{"formula": "Nb₃Se₄", "sg": "C2/m", "xc": "DFT (r2SCAN)", "net magnetic moment [μB per atom]": 0.00}
{"formula": "AgZn₂InTe₄", "sg": "I-42m", "case": "V(In), under the most favorable growth conditions for the defect", "xc": "r²SCAN+rVV10 with HSE06 band edges", "remark": "further charges may be stable", "formation energy with Fermi level at valence band top (charge +1) [eV]": 1.85, "formation energy with Fermi level at valence band top (charge 0) [eV]": 1.86, "formation energy with Fermi level at valence band top (charge -2) [eV]": 2.92, "formation energy with Fermi level at valence band top (charge -3) [eV]": 4.03}